DFT results

According to r²SCAN+rVV10, LaSb3S6 in P21/m has a ΔHf of -0.87 eV/atom.

According to r²SCAN, Na2SnTeO6 in P21/c (600 K) has a grain-interior phonon thermal conductivity parallel to a at 100 nm grain size of 2.9 W m-1 K-1, a b-axis lattice thermal conductivity of a single 100 nm grain of 2.7 W m-1 K-1 and a phonon thermal conductivity in the c direction inside one 100 nm grain of 3.0 W m-1 K-1.